| formula | symmetry | system | theory | remark | result |
|---|---|---|---|---|---|
| triclinic hilgardite (Ca2B5O9Cl·H2O) | P1 | electrons | r²SCAN with spin–orbit coupling | - | Seebeck coefficient S at T = 600 K and doping concentration 1e+18 cm⁻³ -516 μV K⁻¹; Seebeck coefficient S at T = 600 K and doping concentration 1e+19 cm⁻³ -320 μV K⁻¹; Seebeck coefficient S at T = 600 K and doping concentration 1e+20 cm⁻³ -142 μV K⁻¹; Seebeck coefficient S at T = 600 K and doping concentration 1e+21 cm⁻³ -39 μV K⁻¹ |
| CuGeF4 | C2/c | pressurized to 3 GPa | r2SCAN | - | unit-cell edge length a 6.912 Å; b-axis length 10.97 Å; c-axis length 4.980 Å; D_calc 4.662 g cm⁻³; nearest-neighbor distance averaged over all atoms 1.925 Å; shortest bond length from F to its first coordination sphere 1.849 Å |
| Au2PdSn4 | R-3m | - | PET-OMAD-S (machine-learned potential) | - | formation energy per atom -0.27 eV per atom |
| CaAu3Ga4 | P4/mmm | - | r2SCAN | - | formation energy per atom -0.45 eV per atom |
| CaZr2N3 | Immm | - | r2SCAN | - | interband ε2 at 3 eV 4.4; interband ε2 at 5 eV 6.3 |
| AlGeS | R-3m | - | r²SCAN with spin–orbit coupling | The undoped crystal's own electrons and holes change the coefficient by 10 μV/K or more up to 10¹⁸ per cm³ at 600 K and up to 10¹⁹ at 900 K, and the second set's often at heavier doping and lower temperature too. Those values hang on the gap, and on giving electrons and holes the same relaxation time. r2SCAN usually makes a gap too narrow. HSE06 gives these bands a gap of 0.78 eV | undoped Seebeck coefficient at room temperature 265 μV K⁻¹; undoped Seebeck coefficient at 600 K 65 μV K⁻¹; undoped Seebeck coefficient at 900 K 18 μV K⁻¹ |
| Nb2CN | Cmc21 | - | PBEsol | - | atomic volume 11.0 Å³/atom |
| Ag7Cd | Fm-3m | - | r2SCAN | - | D_calc 10.23 g cm⁻³; ΔE vs. competing phases 3 meV atom⁻¹; atomisation energy per atom 2.67 eV per atom; density of states at the Fermi level 0.31 per eV per atom |